DFT results

niobium dioxide fluoride (Cc), at 300 K / r2SCAN / wavenumber below which modes carry 50% of the heat in a polycrystal with 100 nm grains 98 1/cm / wavenumber below which modes carry 90% of the heat in a polycrystal with 100 nm grains 294 1/cm
dysprosium(III) tungstate (C2/c), at 600 K / r2SCAN / wavenumber below which modes carry 50% of the heat in a polycrystal with 100 nm grains 50 1/cm / wavenumber below which modes carry 90% of the heat in a polycrystal with 100 nm grains 475 1/cm
thulium oxide iodide (P4/nmm), at 600 K / r²SCAN+rVV10 / wavenumber below which modes carry 50% of the heat in a polycrystal with 100 nm grains 73 1/cm / wavenumber below which modes carry 90% of the heat in a polycrystal with 100 nm grains 446 1/cm
Sr6TeSe3S2 (C2/m), at 600 K / r²SCAN+rVV10 / wavenumber below which modes carry 50% of the heat in a polycrystal with 100 nm grains 58 1/cm / wavenumber below which modes carry 90% of the heat in a polycrystal with 100 nm grains 110 1/cm
Ba3TaAs3O (Pnma), at 600 K / r²SCAN+rVV10 / wavenumber below which modes carry 50% of the heat in a polycrystal with 100 nm grains 38 1/cm / wavenumber below which modes carry 90% of the heat in a polycrystal with 100 nm grains 80 1/cm
KAlTe2 (I4/mcm), at 300 K / r²SCAN+rVV10 / wavenumber below which modes carry 50% of the heat in a polycrystal with 100 nm grains 62 1/cm / wavenumber below which modes carry 90% of the heat in a polycrystal with 100 nm grains 305 1/cm
monoclinic germanium monoarsenide, at 300 K / r²SCAN+rVV10 / wavenumber below which modes carry 50% of the heat in a polycrystal with 100 nm grains 67 1/cm / wavenumber below which modes carry 90% of the heat in a polycrystal with 100 nm grains 117 1/cm
Be2Sn2As3P (C2), at 300 K / r2SCAN / wavenumber below which modes carry 50% of the heat in a polycrystal with 100 nm grains 67 1/cm / wavenumber below which modes carry 90% of the heat in a polycrystal with 100 nm grains 142 1/cm
AlPSe3S (P1), at 300 K / r²SCAN+rVV10 / wavenumber below which modes carry 50% of the heat in a polycrystal with 100 nm grains 51 1/cm / wavenumber below which modes carry 90% of the heat in a polycrystal with 100 nm grains 139 1/cm
Ba3MgPt2O9 (P63/mmc), at 600 K / r2SCAN / wavenumber below which modes carry 50% of the heat in a polycrystal with 100 nm grains 53 1/cm / wavenumber below which modes carry 90% of the heat in a polycrystal with 100 nm grains 169 1/cm
pyrochlore Nd2Pt2O7, at 600 K / r2SCAN / wavenumber below which modes carry 50% of the heat in a polycrystal with 100 nm grains 74 1/cm / wavenumber below which modes carry 90% of the heat in a polycrystal with 100 nm grains 245 1/cm
Sr3LaRhO6 (R-3c), at 600 K / r2SCAN / wavenumber below which modes carry 50% of the heat in a polycrystal with 100 nm grains 70 1/cm / wavenumber below which modes carry 90% of the heat in a polycrystal with 100 nm grains 228 1/cm
TiP2S8 (P-4n2), at 300 K / r²SCAN+rVV10 / wavenumber below which modes carry 50% of the heat in a polycrystal with 100 nm grains 40 1/cm / wavenumber below which modes carry 90% of the heat in a polycrystal with 100 nm grains 96 1/cm
Ho2CuB4O10 (P21/c), at 600 K / r2SCAN / wavenumber below which modes carry 50% of the heat in a polycrystal with 100 nm grains 85 1/cm / wavenumber below which modes carry 90% of the heat in a polycrystal with 100 nm grains 783 1/cm
pyrite-type ruthenium ditelluride, at 300 K / r2SCAN / wavenumber below which modes carry 50% of the heat in a polycrystal with 100 nm grains 96 1/cm / wavenumber below which modes carry 90% of the heat in a polycrystal with 100 nm grains 169 1/cm
huntite-type thulium aluminium borate, at 600 K / r2SCAN / wavenumber below which modes carry 50% of the heat in a polycrystal with 100 nm grains 143 1/cm / wavenumber below which modes carry 90% of the heat in a polycrystal with 100 nm grains 415 1/cm